When Pd₇InP₂ [I4/mmm, #139] is calculated with DFT-r2SCAN, the bulk modulus is 168 GPa.
We ran r²SCAN+U on CuFe₅(PO₄)₆ [R3, #146] and found that its bulk modulus is 152 GPa.
We ran r²SCAN+rVV10 on ThSe₂ [Pnma, #62] and found that its bulk modulus is 88 GPa.
We ran DFT-r2SCAN on CaMgRh [Pnma] and found that its bulk modulus is 62 GPa.
We ran DFT-r2SCAN on MnGa2 [P4/mmm] and found that its bulk modulus is 78 GPa.
When YScCu₂Ga₂ [P3̄m1, #164] is calculated with DFT-PBEsol, the bulk modulus is 98 GPa.
When FeTiO₃ [P1̄, #2] is calculated with r²SCAN+U, the bulk modulus is 185 GPa. In the lab, FeTiO3 (ilmenite, R-3) shows a bulk modulus of 170 GPa (refined with K' = 8).
When La₂Pt₄AgSi₃ [P4̄m2, #115] is calculated with DFT-r2SCAN, the bulk modulus is 144 GPa.
When orthorhombic MgGeN₂ is calculated with DFT-r2SCAN, the bulk modulus is 162 GPa.
When cubic HgTe [F4̄3m, #216] is calculated with vdW-DF-cx, the bulk modulus is 40 GPa. In experiments on it, the bulk modulus is 42.3 GPa (zincblende).
We ran PET-MAD-S 1.6 (machine-learned potential) on Be₂Sn₂P₃Bi [C2, #5] and found that its bulk modulus is 66 GPa.
We ran r²SCAN+rVV10 on C₈H₁₆Cu₄I₄S₄ [P4/n, #85] and found that its bulk modulus is 15 GPa.
We ran MACE-MPA-0 (machine-learned potential) on YNbSe₄ [C2/c, #15] and found that its bulk modulus is 48 GPa.
When TiCo3Al2 [P-3m1] is calculated with DFT-r2SCAN, the bulk modulus is 186 GPa.
When C6H4BrNO2Pb [C2/c] is calculated with r²SCAN+rVV10, the bulk modulus is 16 GPa.
We ran DFT-r2SCAN on ZnIn₂SnO₆ [R3, #146] and found that its bulk modulus is 166 GPa.
When CaAl₂S₄ [P3̄m1, #164] is calculated with DFT-r2SCAN, the bulk modulus is 30 GPa.
We ran DFT-PBEsol on Ti₂V₂W₃ [R3̄m, #166] and found that its bulk modulus is 220 GPa.
When LaIrAsO [P4/nmm, #129] is calculated with DFT-r2SCAN, the bulk modulus is 112 GPa.
We ran DFT-r2SCAN on ZrPt₂In₇ [I4/mmm, #139] and found that its bulk modulus is 97 GPa.
We ran DFT-HSE06 on Ti₂NAs [P6₃/mmc, #194] and found that its bulk modulus is 203 GPa.
We ran DFT-PBEsol on CaPd₂Ag₄ [I4/mmm, #139] and found that its bulk modulus is 108 GPa.
We ran revPBE+D3 on bcc Na and found that its bulk modulus is 9 GPa. As measured, it has a bulk modulus of 6.815 GPa (bcc).
We ran DFT-r2SCAN on SrPdIn₂Ge [I4mm, #107] and found that its bulk modulus is 66 GPa.
When ScCo2C [P6222] is calculated with DFT-r2SCAN, the bulk modulus is 189 GPa.
We ran r²SCAN+rVV10 on CaScSb [P4/nmm, #129] and found that its bulk modulus is 54 GPa.
When LaZnAl [C2/m] is calculated with MACE-MPA-0 (machine-learned potential), the bulk modulus is 54 GPa.
When RhNi₆Ag [P4/mmm, #123] is calculated with PET-OMat-S (machine-learned potential), the bulk modulus is 183 GPa.
When LaGaSe2 [Pmn21] is calculated with DFT-HSE06, the bulk modulus is 58 GPa.
When Hf₂Rh₆B [Fm3̄m, #225] is calculated with DFT-r2SCAN, the bulk modulus is 246 GPa.
We ran r²SCAN+rVV10 on C₂₆H₃₄Br₂N₂ [P1̄, #2] and found that its bulk modulus is 11 GPa.
When InSb₃O₆ [P2₁, #4] is calculated with r²SCAN+rVV10, the bulk modulus is 31 GPa.